Ag2AuPSe4 (I-4) by r2SCAN+rVV10 shifted to the HSE06 gap -> long-wavelength refractive index 3.20, clamped-ion dielectric permittivity ε(∞) 10.2, index of refraction at 589 nm 3.85, birefringence in the long-wavelength limit 0.004, Δn at 589 nm 0.194, photon energy at which the direct absorption coefficient reaches 1 μm⁻¹ 0.86 eV
Rb2PtH2 (I4/mmm) by r2SCAN+rVV10 -> Pt–H nearest-neighbor distance 1.66 Å, Rb–H nearest-neighbor distance 2.88 Å
EuPb3 (Pm-3m) by GGA-PBEsol -> current-weighted MFP at 300 K 15 nm, unsigned degree of spin polarization of the electric current 0.0 %
Zn4V2O9 (P2_1), interstitial oxygen (O(i)), growth conditions giving the lowest defect formation energy by r2SCAN with HSE06 band edges -> E_f(q = +1, E_F = E_VBM) 1.64 eV, E_f(q = 0, E_F = E_VBM) 2.44 eV, E_f(q = -1, E_F = E_VBM) 4.74 eV, E_f(q = -2, E_F = E_VBM) 7.04 eV
NiInTeO6 (P4_2nm) by r2SCAN+U -> average vibrational frequency of the nickel atoms 267 1/cm, average vibrational frequency of the indium atoms 177 1/cm, average vibrational frequency of the tellurium atoms 239 1/cm, average vibrational frequency of the oxygen atoms 449 1/cm
Sr2CrN3 (P-1), carbon at the nitrogen position (CN), 2i site at (0.31, 0.92, 0.49), under the growth conditions most favorable for the defect by r2SCAN with HSE06 band edges -> midgap formation energy 0.54 eV
film of rhombohedral CsICl2(01-12) on rhombohedral Sb2Te3(0001), fit 2 by r2SCAN+rVV10 -> ideal work of separation (W_sep) 0.152 J m⁻², shortest interatomic distance across the interface 3.33 Å, interface dipole (ID) 0.0729 eV
MgPd2O3 (Immm) by PBEsol+DMFT -> maximum dynamically screened moment of a d shell in the paramagnetic state 1.602 μB, max. d-shell μ_inst 1.703 μB
InGaAs2 (Pmm2), Bi substituting for As (next to 3 Ga and 1 In), 1 in 12 by rVV10 -> calculated HOMO-LUMO gap 0.000 eV
FrK2Ag3Sb2 (R-3m) by HSE -> calculated min. direct gap 1.58 eV, calculated band-gap energy (incl. SOC) 1.40 eV, calculated direct band gap with SOC 1.40 eV
Mn2Si (Pnma) by r²SCAN -> d ln M/d ln V 1.00, modulus of hydrostatic compression 140 GPa
ZrRu2O5 (Pmn2_1) by r²SCAN -> calculated bandgap energy 0.00 eV